{"compound": "magnesium hafnate (MgHfO3)", "space_group": "R3c, No. 161", "method": "PBEsol", "volume of the conventional unit cell (hexagonal axes, Z = 6) [Å³]": 340.0}
{"compound": "niobium arsenide (NbAs)", "space_group": "P-6m2, No. 187", "method": "r2SCAN", "unit-cell volume (2 atoms) [Å³]": 35.20}
{"compound": "tristrontium aluminate (Sr3Al2O6)", "space_group": "I4/mmm, No. 139", "method": "PBE0", "unit cell volume [Å³]": 282.5, "number of atoms in the cell": 22, "volume per atom [Å³]": 12.84}
{"compound": "CsTlCr2Cl6", "space_group": "Cc, No. 9", "method": "r2SCAN+U+rVV10", "conventional cell volume (Z = 4) [Å³]": 1028}
{"compound": "PaHSeBr", "space_group": "R3m, No. 160", "method": "r2SCAN+rVV10", "conventional cell volume (hexagonal axes) [Å³]": 272.5, "number of atoms in the cell": 12, "volume per atom [Å³]": 22.71}
{"compound": "CoFePdNi", "space_group": "P2/m, No. 10", "method": "PET-OMat-S (machine-learned potential)", "cell volume (Z = 1) [Å³]": 49.50}
{"compound": "NaSbF6", "space_group": "Fm-3m", "method": "PBEsol", "cell volume V [Å³]": 596.2, "number of formula units Z": 4}
{"compound": "Zr2RhNiCu2In2", "space_group": "P-4m2", "method": "PET-OMat-S (machine-learned potential)", "conventional cell volume [Å³]": 132.9, "number of atoms in the cell": 8, "volume per atom [Å³]": 16.61}
{"compound": "BaPbRhGe2", "space_group": "I4mm", "method": "LDA", "conventional cell volume (10 atoms) [Å³]": 225.8, "volume per atom [Å³]": 22.58}
{"compound": "rhombohedral Ni3Se2", "space_group": "R32", "method": "PBEsol", "cell volume V (hexagonal axes, 15 atoms) [Å³]": 217.9}
{"compound": "chalcopyrite CdSnP2", "space_group": "I-42d", "method": "r2SCAN", "unit-cell volume [Å³]": 408.5, "number of formula units Z": 4}
{"compound": "Rb2BeTiO4", "space_group": "Cc, No. 9", "method": "r2SCAN+rVV10", "unit cell volume [Å³]": 475.8, "number of atoms in the cell": 32, "volume per atom [Å³]": 14.87}
{"compound": "Y3Mg3CuAu2", "space_group": "P-62m", "method": "r2SCAN", "volume of the unit cell (9 atoms) [Å³]": 200.0}
{"compound": "TaNi2AlGe2", "space_group": "I4mm", "method": "BEEF-vdW", "conventional cell volume (24 atoms) [Å³]": 337.4}
{"compound": "Na4Ge2Si3O12", "space_group": "R-3c, No. 167", "method": "r2SCAN", "unit cell volume (hexagonal axes) [Å³]": 1387, "number of atoms in the cell": 126, "volume per atom [Å³]": 11.01}
{"compound": "Ba4PdN2Br", "space_group": "R-3m, No. 166", "method": "r2SCAN+rVV10", "unit cell volume (hexagonal axes, 24 atoms) [Å³]": 649.2}
{"compound": "ScGaCO", "space_group": "R-3m", "method": "r2SCAN", "unit cell volume (hexagonal axes, Z = 6) [Å³]": 286.5}
{"compound": "BaSnS3", "space_group": "Pnma, No. 62", "method": "r2SCAN+rVV10", "unit cell volume [Å³]": 489.2, "number of atoms in the cell": 20}
{"compound": "kesterite Ag2ZnSnTe4", "method": "r2SCAN+rVV10", "unit cell volume [Å³]": 506.4, "number of formula units Z": 2}
{"compound": "tetragonal copper(I) tetraiodomercurate(II)", "method": "LDA", "cell volume [Å³]": 423.8, "number of atoms in the cell": 14}
{"compound": "high quartz (silica)", "method": "PBEsol+D3(BJ)", "volume of the unit cell (9 atoms) [Å³]": 122.8}
{"compound": "SrSn4Se8", "space_group": "R-3m, No. 166", "method": "r2SCAN+rVV10", "unit cell volume (hexagonal axes, Z = 3) [Å³]": 1188, "volume per atom [Å³]": 30.46}
{"compound": "SrMoSiO6", "space_group": "P-31c, No. 163", "method": "r2SCAN", "cell volume V [Å³]": 228.1, "number of formula units Z": 2}
{"compound": "Nb6AlSb", "space_group": "Pm-3, No. 200", "method": "PBEsol", "unit cell volume (Z = 1) [Å³]": 142.9}
{"compound": "W5HfCN5", "space_group": "P3m1", "method": "PBEsol", "cell volume (12 atoms) [Å³]": 126.8}
{"compound": "SrCrSnAs2", "space_group": "Pbcm", "method": "r2SCAN", "unit cell volume (Z = 16) [Å³]": 1970, "volume per atom [Å³]": 24.63}
{"compound": "Ir3Te4", "space_group": "C2/m, No. 12", "method": "r2SCAN+rVV10", "unit-cell volume (Z = 6) [Å³]": 947.9}
{"compound": "VNb2Mn3", "space_group": "I4/mmm, No. 139", "method": "PBEsol", "cell volume V [Å³]": 313.6, "number of formula units Z": 4}
{"compound": "LaYPdGa", "space_group": "Amm2, No. 38", "method": "PBEsol", "conventional cell volume (8 atoms) [Å³]": 192.9}
{"compound": "NaLuAl4", "space_group": "Pm", "method": "PBEsol", "volume of the unit cell (6 atoms) [Å³]": 120.3}
{"compound": "Hf4V2Ge5", "space_group": "Ibam, No. 72", "method": "r2SCAN", "unit cell volume [Å³]": 737.9, "number of atoms in the cell": 44}
{"compound": "Li2Ba2AsBi", "space_group": "P-6m2, No. 187", "method": "PBEsol", "unit cell volume [Å³]": 175.2, "number of formula units Z": 1}